Computed values

r²SCAN+rVV10 run on Rb2MgP2Se6 in P21/c finished: E_above_hull = 0.0 meV/atom, atomization energy per atom = 3.32 eV atom⁻¹, ρ = 3.86 g/cc
r2SCAN run on BiSbO4 in P21/c finished: E_above_hull = 89 meV/atom, atomization energy per atom = 4.13 eV atom⁻¹, ρ = 7.93 g/cc, ΔE_f with SOC = -1.331 eV atom⁻¹
r²SCAN+rVV10 run on SrAl2Sb2 in R-3m finished: E_above_hull = 36 meV/atom, atomization energy per atom = 3.57 eV atom⁻¹, ρ = 4.29 g/cc, ΔE_f with SOC = -0.562 eV atom⁻¹